Simulation summary

Within PBEsol, NaLiY2Se4 in C2/m is found to have a unit cell volume of 377.0 Å³ and a number of formula units Z of 2.